When a two-dimensional (2D) nanosheet of HfTiSe2Te2 (Cm, monoclinic) (1 monolayer) is calculated with rVV10, the cleavage energy E_cl is 0.4 J/m². We ran HSE06+D3 on a two-dimensional (2D) nanosheet of WMoSSe3 (Pmc21, orthorhombic) (2-layer slab) and found that its cleavage energy E_cl is 0.4 J/m². We ran rVV10 on a sheet of Cr3CoTe8 (C2/m) (2 layers) and found that its cleavage energy E_cl is 0.6 J/m². When a two-dimensional (2D) nanosheet of InGa5TeSe5 (Cm, monoclinic) (1 monolayer) is calculated with HSE06+D3, the cleavage energy E_cl is 0.2 J/m². When a sheet of Fe2Te (P-3m1) (1 layer) is calculated with DFT-LDA (remark: doubtful), the cleavage energy E_cl is 0.3 J/m². We ran r2SCAN+D3(BJ) on a two-dimensional (2D) nanosheet of NbSn3S8 (C2/m, monoclinic) (1 monolayer) and found that its cleavage energy E_cl is 0.3 J/m². We ran HSE06+D3 on a two-dimensional (2D) nanosheet of Mg2VI6 (P-31m, trigonal) (1 monolayer) and found that its cleavage energy E_cl is 0.1 J/m². We ran rev-vdW-DF2 on a two-dimensional (2D) nanosheet of SnO2 (P-3m1, trigonal) (1 monolayer) and found that its cleavage energy E_cl is 0.3 J/m². When a two-dimensional (2D) nanosheet of VTeSe4 (P-1, triclinic) (1 monolayer) is calculated with rVV10, the cleavage energy E_cl is 0.4 J/m². We ran MACE-MPA-0+D3(BJ) (machine-learned potential) on a sheet of HfS2 (R-3m) (1 layer) and found that its cleavage energy E_cl is 0.4 J/m². We ran rVV10 on a two-dimensional (2D) nanosheet of Nb3SBr7 (P3m1, trigonal) (3-layer slab) and found that its cleavage energy E_cl is 0.4 J/m². When a sheet of WMoS2Te2 (Pm) (3 layers) is calculated with rVV10, the cleavage energy E_cl is 0.3 J/m². When a two-dimensional (2D) nanosheet of Cu2SnCl6 (R3, rhombohedral) (4-layer slab) is calculated with SevenNet-l3i5+D3(BJ) (machine-learned potential), the cleavage energy E_cl is 0.2 J/m². When a two-dimensional (2D) nanosheet of Zr4S5SeTe2 (Pm, monoclinic) (2-layer slab) is calculated with rVV10, the cleavage energy E_cl is 0.4 J/m². We ran HSE06+D3 on a sheet of WMoS2Se2 (C2/m) (2 layers) and found that its cleavage energy E_cl is 0.3 J/m². We ran HSE06+D3 on a two-dimensional (2D) nanosheet of ZrTeS4 (C2/m, monoclinic) (1 monolayer) and found that its cleavage energy E_cl is 0.2 J/m². We ran SevenNet-l3i5+D3(BJ) (machine-learned potential) on a sheet of HfZrSnS6 (R3) (3 layers) and found that its cleavage energy E_cl is 0.4 J/m². When a sheet of ZrS2I2 (C2/m) (4 layers) is calculated with r2SCAN+D3(BJ)-ATM, the cleavage energy E_cl is 0.2 J/m². We ran r2SCAN+rVV10 on a two-dimensional (2D) nanosheet of ordered PtS0.5Se1.5 (Pm, monoclinic) (2-layer slab) and found that its cleavage energy E_cl is 0.4 J/m².